1. Ba2AuSe (space group Cmcm): r²SCAN+rVV10 elastic stiffness constant C44 14.6 GPa, elastic stiffness constant C55 30.0 GPa, elastic stiffness constant C66 10.6 GPa
2. B-type scandia, -0.75% [001] uniaxial strain: rMS-RPBEl calculated minimum direct band gap 4.221 eV; vs experimental value: unstrained Sc2O3 (bixbyite, Ia-3): band gap = 6.3 eV
3. La4Al2O9 (space group P2_1/c), La monovacancy (VLa), Wyckoff 4e, fractional coordinates (0.17, 0.63, 0.57), defect formation energy minimized over allowed chemical potentials: r²SCAN with HSE06 band edges (remark: further charges may be stable) E_form at the VBM (q = -3) 10.61 eV
4. SrCoAuP (space group P4/nmm): r2SCAN net spin moment 0.0 μB per atom
5. glassy ZrO (atomic ratio Zr:O = 33.3:66.7), Al interstitial (Al_i), mean of the individual site values: HSE06 (remark: this method failed its lab check; a learned potential made the glass; the carrier often lies away from the defect) (+2/+3) defect level above the top of the valence band 4.32 eV, (+2/+3) defect level below the bottom of the conduction band 0.89 eV
6. Fm-3m CrN(100) on P-4m2 InGaAs2(001) [zincblende (100)]: r²SCAN+rVV10 with HSE06 band edges VBM of CrN relative to InGaAs2 -0.69 eV, CBM of CrN relative to InGaAs2 0.37 eV
7. AgPdPb8 (space group C222): PBEsol volume per atom 27 Å^3/atom
8. TaW3 (space group P4/mmm): r2SCAN temperature coefficient of resistivity at room temperature 0.37 % per K, specific electrical resistance at 77 K 0.56 uOhm cm, 300 K resistivity of a 8 nm line along the most conductive of the three axes 18 uOhm cm, current-weighted electron mean free path at room temperature 28 nm, Drude momentum relaxation time at room temperature 26 fs, carrier thermal conductivity at room temperature according to the Wiedemann–Franz law 180 W m-1 K-1
9. HfSnS2Te2 (space group P-3m1), +2% (0001) biaxial strain, out-of-plane dimension fixed: r²SCAN-L DOS near E_F (about ±0.2 eV) 0.163 states/eV per atom
10. Ag2GeS3 (space group P2_1/c): r2SCAN energy above hull (E_hull) 11 meV per atom, cohesive energy of the solid 3.37 eV atom⁻¹, volumetric mass density 4.78 g/cm^3; vs experimental value: Ag2GeS3 (orthorhombic, Cmc21): density = 4.82 g/cm³ (experimental)
11. ordered CdTe0.75Se0.25 (space group Pmm2): r2SCAN hole polaron coupling constant α 0.70, electron polaron coupling constant α 0.31
12. Sr2NbO4 (space group I4/mmm): r2SCAN Néel temperature 170 K, molecular-field ordering temperature 267 K, Θ_CW 221 K, total magnon bandwidth W_mag 584 meV, fastest spin-wave speed 30 km/s
13. Ti2NiRuSb2 (space group I-42d): r2SCAN VB1–VB2 splitting 0.07 eV
14. K2Mn2C12O12·2H2O (space group P21/c): r²SCAN+rVV10 ΔH_f -1.1 eV atom⁻¹
15. Cd4TeSeS2 (space group I-42m), Se monovacancy (VSe), under the most favorable growth conditions for the defect: r²SCAN+rVV10 with HSE06 band edges (remark: further charges may be stable) defect formation energy at mid-gap 1.27 eV
16. SrCaCu2Si2 (space group P-3m1): r2SCAN energy width ΔE of the hyperbolic window 0.44 eV, average interband ε₂ between 800 and 2500 nm 16
17. PtV2Ge4 (space group R-3m): r²SCAN+rVV10 calculated band gap 0.0 eV
18. Cu2InGaTe4 (space group I-4): r²SCAN with spin–orbit coupling valence-band spin-orbit splitting Δ_SO 0.54 eV, magnitude of the valence-band spin splitting 0.00 meV, linear spin-splitting coefficient for holes 0.07 eV Å, energy separation of the spin-split conduction bands 0.00 meV, SOC-induced spin-splitting parameter α (conduction band) 0.11 eV Å
19. Ca2IrAl3 (space group P6_3/mmc): r2SCAN (remark: metallic, and in good metals electrons carry most of the heat) carrier thermal conductivity at room temperature according to the Wiedemann–Franz law 18 W m-1 K-1, bulk modulus divided by modulus of rigidity 1.39, compressional wave velocity 5.72 km/s, transverse elastic wave velocity v_t 3.47 km/s, average sound velocity 3.83 km/s, Debye characteristic temperature 424 K, minimal lattice thermal conductivity (k_min) 0.97 W m-1 K-1
20. ScZr3O (space group Pm-3m): r2SCAN intraband plasma frequency Ω_p 4.2 eV, square root of the mean-square Fermi velocity 0.35 ×10⁶ m/s, logarithmic average phonon frequency ω_log 17 meV, coupling-weighted RMS phonon energy 21 meV, λ⟨ω²⟩ 350 meV², phonon energy ħω where cumulative λ(ω) reaches λ/2 17 meV
21. K2HgSiTe4 (space group I-42m): mBJ average electron effective mass 0.40 m0
22. Fe6Ge2B (space group P-62m), gap: HSE06, wavelength: 248, period: 100, width: 30, height: 150: an index that was given by hand (remark: with an index that was given by hand) extinction ratio of the wire grid at 248 nm 28.4 dB, transmission of the wire grid at 248 nm 47 %, Re(ñ) of the film at 248 nm 1.94, extinction coefficient κ of the film at a wavelength of 248 nm 2.40
23. Ru3Se4 (space group R-3m): PBEsol+DMFT maximum long-time d-shell magnetic moment in the paramagnetic phase 0.353 Bohr magnetons, maximum short-time (τ = 0) d-shell moment 1.595 Bohr magnetons, quasiparticle mass enhancement 1/Z 1.302
24. BaCo2P2 (space group I4/mmm): r2SCAN Re(ε) at 633 nm 1.2, absorptive part ε_2 of the complex permittivity for 633 nm light 10
25. Ba2SrZn3 (space group P4/mmm): r2SCAN elastic stiffness constant C11 43.3 GPa, elastic stiffness constant C12 15.7 GPa, elastic stiffness constant C13 15.5 GPa, elastic stiffness constant C33 43.8 GPa, elastic stiffness constant C44 18.6 GPa, elastic stiffness constant C66 21.0 GPa
26. Re3Se4Cl (space group P-1): r²SCAN with spin–orbit coupling magnitude of the valence-band spin splitting 0.00 meV, linear spin-splitting coefficient for holes 0.00 eV Å, energy separation of the spin-split conduction bands 0.00 meV, SOC-induced spin-splitting parameter α (conduction band) 0.00 eV Å
27. C54 titanium disilicide, dilute B substitutional on Si (BSi): r2SCAN solution energy referenced to the solute chemical potential at saturation 2.66 eV, change in volume on solute incorporation -5.9 Å³ per solute atom, strongest solute–vacancy binding energy among neighboring sites 0.66 eV
28. SmRh2Si2 (space group I4/mmm): r2SCAN bulk modulus B 159 GPa
29. fluorite calcium fluoride, Y-H pair (Y_Ca–H_i): HSE06 net magnetic moment of the defect with charge 0 0 Bohr magnetons
30. rhombohedral ZnSnF6(01-12)/TiO2(101) (I4_1/amd): r²SCAN+rVV10 W_sep 0.52 J m⁻², minimum distance across the interface d_min 2.01 angstrom, dipole-induced potential shift at the interface 0.96 eV
31. YAg2InO4 (space group P-3m1): r2SCAN ΔH_f -1.8 eV atom⁻¹
32. TiRh6Ge (space group P4/mmm): r2SCAN σ_abs/V for a small spherical nanoparticle in water at λ = 400–700 nm 7.5 μm²/μm³, σ_abs/V for a small spherical nanoparticle in water at λ = 700–1350 nm 2.7 μm²/μm³